crystal, symmetry, theory, unit cell volume (hexagonal axes) [Å³], number of formula units Z
rhombohedral In3AlP3Sb, R3m, HSE06 hybrid DFT, 634.9, 3